First-principles data

At the PET-MAD-S 1.6 (machine-learned potential) level, TiSi₄C₅ in P3m1 shows a G_VRH of 126.9 GPa, an E_VRH of 313.3 GPa, an elastic modulus C11 of 416.0 GPa, an elastic modulus C12 of 94.36 GPa, an elastic modulus C13 of 78.26 GPa and an elastic modulus C33 of 437.9 GPa.
According to PET-OMAD-S (machine-learned potential), CdAs2 in Pna21 has a G_VRH of 17.95 GPa, an E_VRH of 47.80 GPa, a νH of 0.331, an isotropic aggregate VP of 3.643 km/s, a polycrystalline shear wave velocity of 1.829 km/s and a θD^el of 203.4 K.
According to SevenNet-l3i5 (machine-learned potential), titanium (Ti) in Fd-3m has a G_VRH of 14.87 GPa, an E_VRH of 41.85 GPa, an elastic modulus C11 of 93.86 GPa, an elastic modulus C12 of 66.11 GPa, an elastic modulus C44 of 15.57 GPa and a νH of 0.407. When Ti (P63/mmc) is measured, the Young's modulus is 103 GPa (298 K, wire). When Ti (α (hcp), P63/mmc) is measured, the shear modulus is 42 GPa (polycrystal, 298 K) and the Poisson's ratio is 0.33 (293 K).
According to DFT-PBEsol, Co₄Fe₂AlGa in P4/mmm (1:1 superlattice) has a G_VRH of 103.9 GPa, an E_VRH of 268.1 GPa, a νH of 0.290, an isotropic aggregate VP of 6.524 km/s, a polycrystalline shear wave velocity of 3.547 km/s and a θD^el of 527.1 K.
At the PET-MAD-S 1.6 (machine-learned potential) level, In₄SiGe₃P₄ in Cm shows a G_VRH of 33.93 GPa, an E_VRH of 86.55 GPa, a νH of 0.276, a Vickers hardness HV from an empirical formula of 5.123 GPa, an isotropic aggregate VP of 4.847 km/s and a polycrystalline shear wave velocity of 2.698 km/s.
At the PET-OMat-S+D3(BJ) (machine-learned potential) level, RbKCu₂Se₂ in P-3m1 shows a G_VRH of 26.28 GPa, an E_VRH of 64.99 GPa, an elastic modulus C11 of 103.4 GPa, an elastic modulus C12 of 34.62 GPa, an elastic modulus C13 of 16.31 GPa and an elastic modulus C33 of 53.96 GPa.
According to MACE-MPA-0 (machine-learned potential), HfNb6P4 in P-6m2 (remark: doubtful: the cell is unstable against strain in DFT) has a G_VRH of 76.48 GPa, an E_VRH of 205.8 GPa, an elastic modulus C11 of 305.2 GPa, an elastic modulus C12 of 182.3 GPa, an elastic modulus C13 of 168.5 GPa and an elastic modulus C33 of 346.3 GPa.
At the DFT-r2SCAN level, GaAl₂SbAs₂ in Imm2 shows a G_VRH of 41.29 GPa, an E_VRH of 103.0 GPa, a νH of 0.247, a Vickers hardness HV from an empirical formula of 6.235 GPa and an isotropic aggregate VP of 5.280 km/s.
According to PET-OMat-S (machine-learned potential), W₂IrPt₅ in Amm2 has a G_VRH of 98.82 GPa, an E_VRH of 265.0 GPa, a highest phonon frequency at q = 0 for the cell used in the calculation of 175.7 cm^-1, a νH of 0.341, an isotropic aggregate VP of 4.456 km/s and a polycrystalline shear wave velocity of 2.189 km/s.
At the r2SCAN+D3(BJ) level, γ-H₄NBr shows a G_VRH of 11.53 GPa, an E_VRH of 28.49 GPa, an elastic modulus C11 of 34.26 GPa, an elastic modulus C12 of 15.02 GPa, an elastic modulus C13 of 8.25 GPa and an elastic modulus C33 of 31.48 GPa.
At the PET-OMAD-S (machine-learned potential) level, Au3Sc3S3Te2Se in Cm shows a G_VRH of 20.83 GPa, an E_VRH of 54.82 GPa, a νH of 0.316, an isotropic aggregate VP of 3.313 km/s, a polycrystalline shear wave velocity of 1.720 km/s and a θD^el of 202.4 K.
At the PET-MAD-S 1.6 (machine-learned potential) level, BaPbTe2 in R-3m shows a G_VRH of 19.88 GPa, an E_VRH of 50.08 GPa, an elastic modulus C11 of 59.71 GPa, an elastic modulus C12 of 17.14 GPa, an elastic modulus C13 of 26.92 GPa and an elastic modulus C33 of 51.42 GPa.
At the MACE-MPA-0 (machine-learned potential) level, MgTiCuPt in F-43m shows a G_VRH of 35.70 GPa, an E_VRH of 97.59 GPa, a νH of 0.367, an isotropic aggregate VP of 4.359 km/s, a polycrystalline shear wave velocity of 1.999 km/s and a θD^el of 269.7 K.
According to PET-MAD-S 1.6 (machine-learned potential), Zn₃CuSn₃SiP₈ in C2 has a G_VRH of 39.55 GPa, an E_VRH of 100.2 GPa, a highest phonon frequency at q = 0 for the cell used in the calculation of 421.0 cm^-1, an energy relative to the composition-weighted average of Zn₄Sn₃SiP₈ and Cu₄Sn₃SiP₈ in their C2 forms of -5.311 meV per atom, a νH of 0.267 and an isotropic aggregate VP of 5.353 km/s.
At the MACE-MPA-0 (machine-learned potential) level, FeMnCo₂Pt₈ in P-31m shows a G_VRH of 72.73 GPa, an E_VRH of 197.7 GPa, an elastic modulus C11 of 343.7 GPa, an elastic modulus C12 of 201.9 GPa, an elastic modulus C13 of 157.3 GPa and an elastic modulus C33 of 378.3 GPa.
According to PET-OMat-S (machine-learned potential), Sr₂Mg₂BiSb in I4mm (1:1 superlattice) has a G_VRH of 22.07 GPa, an E_VRH of 54.68 GPa, a highest phonon frequency at q = 0 for the cell used in the calculation of 207.6 cm^-1, a νH of 0.238, an isotropic aggregate VP of 3.594 km/s and a polycrystalline shear wave velocity of 2.106 km/s.